First-principles data

| compound | space group | theory | result |
|---|---|---|---|
| KW6O14(PO4)2 | Pm | r2SCAN+U | energy above the hull (EAH) 0.0 meV atom⁻¹; DOS at the Fermi level 0.04 per eV per atom; γ_band 3.1 mJ/(mol K²); D_calc 6.02 g cm⁻³; density of states at the Fermi energy including spin-orbit interaction 0.06 per eV per atom |
| Zr6AgAu | I4/mmm | DFT-r2SCAN | energy above the hull (EAH) 34 meV atom⁻¹; cohesive energy per atom 5.24 eV per atom; DOS at the Fermi level 0.64 per eV per atom; γ_band 12.08 mJ/(mol K²); D_calc 8.20 g cm⁻³; formation energy per atom including spin-orbit coupling -0.200 eV per atom |
| FrAm2Ta3O10 | P4/mmm | DFT-r2SCAN | energy above the hull (EAH) 0.0 meV atom⁻¹; DOS at the Fermi level 0.23 per eV per atom; γ_band 8.5 mJ/(mol K²); D_calc 9.67 g cm⁻³; formation energy per atom including spin-orbit coupling -3.058 eV per atom |
| Mg8Cu | I4/mmm | DFT-r2SCAN | energy above the hull (EAH) 69 meV atom⁻¹; cohesive energy per atom 1.92 eV per atom; DOS at the Fermi level 0.39 per eV per atom; γ_band 8.37 mJ/(mol K²); D_calc 2.30 g cm⁻³ |
| Ag3Ga | P-6m2 | DFT-r2SCAN | energy above the hull (EAH) 23 meV atom⁻¹; cohesive energy per atom 2.85 eV per atom; DOS at the Fermi level 0.23 per eV per atom; γ_band 2.20 mJ/(mol K²); D_calc 9.59 g cm⁻³ |
| Sc2Pt3Ge2 | Pbam | DFT-r2SCAN | energy above the hull (EAH) 0.0 meV atom⁻¹; cohesive energy per atom 5.79 eV per atom; DOS at the Fermi level 0.23 per eV per atom; γ_band 3.71 mJ/(mol K²); D_calc 11.6 g cm⁻³; formation energy per atom including spin-orbit coupling -1.071 eV per atom |
| SrPtAuSn2 | P4/nmm | DFT-r2SCAN | energy above the hull (EAH) 0.0 meV atom⁻¹; cohesive energy per atom 4.23 eV per atom; DOS at the Fermi level 0.39 per eV per atom; γ_band 4.60 mJ/(mol K²); D_calc 9.92 g cm⁻³; formation energy per atom including spin-orbit coupling -0.738 eV per atom |
| TiSbTe | Immm | DFT-r2SCAN | energy above the hull (EAH) 38 meV atom⁻¹; cohesive energy per atom 3.75 eV per atom; DOS at the Fermi level 0.15 per eV per atom; γ_band 1.05 mJ/(mol K²); D_calc 7.05 g cm⁻³; formation energy per atom including spin-orbit coupling -0.582 eV per atom |
| V6NiIr | Pm-3 | DFT-r2SCAN | energy above the hull (EAH) 11 meV atom⁻¹; cohesive energy per atom 5.33 eV per atom; DOS at the Fermi level 0.94 per eV per atom; γ_band 17.68 mJ/(mol K²); D_calc 8.90 g cm⁻³; formation energy per atom including spin-orbit coupling -0.360 eV per atom |
| Ba3PbI2 | C2/c | r2SCAN+rVV10 | energy above the hull (EAH) 0.0 meV atom⁻¹; cohesive energy per atom 3.55 eV per atom; DOS at the Fermi level 0.06 per eV per atom; γ_band 0.90 mJ/(mol K²); D_calc 5.34 g cm⁻³; formation energy per atom including spin-orbit coupling -1.443 eV per atom |
| Ti3TaC2As2 | P3m1 | DFT-r2SCAN | energy above the hull (EAH) 31 meV atom⁻¹; cohesive energy per atom 6.32 eV per atom; DOS at the Fermi level 0.48 per eV per atom; γ_band 9.12 mJ/(mol K²); D_calc 7.67 g cm⁻³; formation energy per atom including spin-orbit coupling -0.952 eV per atom |
| AgPt4Te8 | F-43m | r2SCAN+rVV10 | energy above the hull (EAH) 59 meV atom⁻¹; cohesive energy per atom 4.00 eV per atom; DOS at the Fermi level 0.33 per eV per atom; γ_band 10.1 mJ/(mol K²); D_calc 8.84 g cm⁻³; formation energy per atom including spin-orbit coupling -0.309 eV per atom |
| Ho3Ni6Ga2 | Im-3m | DFT-r2SCAN | energy above the hull (EAH) 0.0 meV atom⁻¹; DOS at the Fermi level 0.61 per eV per atom; γ_band 15.8 mJ/(mol K²); D_calc 9.64 g cm⁻³ |
| DyRu3B2 | P6/mmm | DFT-r2SCAN | energy above the hull (EAH) 0.0 meV atom⁻¹; DOS at the Fermi level 0.59 per eV per atom; γ_band 8.40 mJ/(mol K²); D_calc 10.36 g cm⁻³ |
| Cs2AgZnF6 | I4/mmm | DFT-r2SCAN | energy above the hull (EAH) 31 meV atom⁻¹; cohesive energy per atom 3.51 eV per atom; DOS at the Fermi level 0.11 per eV per atom; γ_band 2.6 mJ/(mol K²); D_calc 5.61 g cm⁻³ |
| YNi4Cu | Cmmm | DFT-r2SCAN | energy above the hull (EAH) 13 meV atom⁻¹; cohesive energy per atom 4.70 eV per atom; DOS at the Fermi level 0.78 per eV per atom; γ_band 11.10 mJ/(mol K²); D_calc 7.97 g cm⁻³ |
| ThCr2Si2-type TlCo2S2 | - | DFT-r2SCAN | energy above the hull (EAH) 54 meV atom⁻¹; cohesive energy per atom 3.87 eV per atom; DOS at the Fermi level 0.39 per eV per atom; γ_band 4.60 mJ/(mol K²); D_calc 6.81 g cm⁻³; formation energy per atom including spin-orbit coupling -0.353 eV per atom |
| Y2CTe | R-3m | DFT-r2SCAN | energy above the hull (EAH) 6 meV atom⁻¹; cohesive energy per atom 5.62 eV per atom; DOS at the Fermi level 0.08 per eV per atom; γ_band 0.76 mJ/(mol K²); D_calc 5.88 g cm⁻³; formation energy per atom including spin-orbit coupling -1.082 eV per atom |
| YAu2Al | P63/mmc | DFT-r2SCAN | energy above the hull (EAH) 16 meV atom⁻¹; cohesive energy per atom 4.46 eV per atom; DOS at the Fermi level 0.47 per eV per atom; γ_band 4.40 mJ/(mol K²); D_calc 10.55 g cm⁻³; formation energy per atom including spin-orbit coupling -0.852 eV per atom |
| SrIr3 | R-3m | DFT-r2SCAN | energy above the hull (EAH) 86 meV atom⁻¹; cohesive energy per atom 5.99 eV per atom; DOS at the Fermi level 0.98 per eV per atom; γ_band 9.28 mJ/(mol K²); D_calc 14.82 g cm⁻³; formation energy per atom including spin-orbit coupling -0.212 eV per atom |
| SrCuMnSe3 | P21/m | DFT-r2SCAN | energy above the hull (EAH) 64 meV atom⁻¹; cohesive energy per atom 3.86 eV per atom; DOS at the Fermi level 0.47 per eV per atom; γ_band 6.60 mJ/(mol K²); D_calc 5.40 g cm⁻³ |
| TaSiSb | P4/nmm | DFT-r2SCAN | energy above the hull (EAH) 67 meV atom⁻¹; cohesive energy per atom 5.38 eV per atom; DOS at the Fermi level 0.20 per eV per atom; γ_band 1.38 mJ/(mol K²); D_calc 10.06 g cm⁻³; formation energy per atom including spin-orbit coupling -0.316 eV per atom |
| Zr2CuAl3 | R-3m | DFT-r2SCAN | energy above the hull (EAH) 0.0 meV atom⁻¹; cohesive energy per atom 4.91 eV per atom; DOS at the Fermi level 0.52 per eV per atom; γ_band 7.38 mJ/(mol K²); D_calc 5.35 g cm⁻³ |
| Ba4RhAu2 | C2/m | DFT-r2SCAN | energy above the hull (EAH) 58 meV atom⁻¹; cohesive energy per atom 3.41 eV per atom; DOS at the Fermi level 0.73 per eV per atom; γ_band 11.97 mJ/(mol K²); D_calc 6.35 g cm⁻³; formation energy per atom including spin-orbit coupling -0.477 eV per atom |
| Mn3Fe | P4/mmm | DFT-r2SCAN | energy above the hull (EAH) 49 meV atom⁻¹; cohesive energy per atom 3.54 eV per atom; DOS at the Fermi level 0.50 per eV per atom; γ_band 4.76 mJ/(mol K²); D_calc 6.70 g cm⁻³ |
| BaMg6 | Pnma | DFT-r2SCAN | energy above the hull (EAH) 28 meV atom⁻¹; cohesive energy per atom 1.80 eV per atom; DOS at the Fermi level 0.45 per eV per atom; γ_band 7.35 mJ/(mol K²); D_calc 2.42 g cm⁻³ |
| Sr8Pd3Ag2 | Cmmm | DFT-r2SCAN | energy above the hull (EAH) 77 meV atom⁻¹; cohesive energy per atom 2.82 eV per atom; DOS at the Fermi level 0.48 per eV per atom; γ_band 14.7 mJ/(mol K²); D_calc 4.65 g cm⁻³ |
| Ba2AuSb2 | C2/m | r2SCAN+rVV10 | energy above the hull (EAH) 52 meV atom⁻¹; cohesive energy per atom 3.84 eV per atom; DOS at the Fermi level 0.05 per eV per atom; γ_band 0.60 mJ/(mol K²); D_calc 6.95 g cm⁻³; formation energy per atom including spin-orbit coupling -1.076 eV per atom |
| Ca2Ag4In3 | Cmce | DFT-r2SCAN | energy above the hull (EAH) 45 meV atom⁻¹; cohesive energy per atom 2.84 eV per atom; DOS at the Fermi level 0.39 per eV per atom; γ_band 8.28 mJ/(mol K²); D_calc 6.88 g cm⁻³ |
| Sc7Rh2S2 | Imm2 | DFT-r2SCAN | energy above the hull (EAH) 20 meV atom⁻¹; cohesive energy per atom 5.25 eV per atom; DOS at the Fermi level 0.63 per eV per atom; γ_band 16.4 mJ/(mol K²); D_calc 4.58 g cm⁻³ |
| RbTl4Np3O12 | Im-3m | DFT-r2SCAN | energy above the hull (EAH) 62 meV atom⁻¹; cohesive energy per atom 5.05 eV per atom; DOS at the Fermi level 0.74 per eV per atom; γ_band 34.8 mJ/(mol K²); D_calc 8.74 g cm⁻³; formation energy per atom including spin-orbit coupling -2.236 eV per atom |
| YbAu3Al7 | R-3c | DFT-r2SCAN | energy above the hull (EAH) 10 meV atom⁻¹; cohesive energy per atom 3.92 eV per atom; DOS at the Fermi level 0.57 per eV per atom; γ_band 14.9 mJ/(mol K²); D_calc 8.05 g cm⁻³; formation energy per atom including spin-orbit coupling -0.558 eV per atom |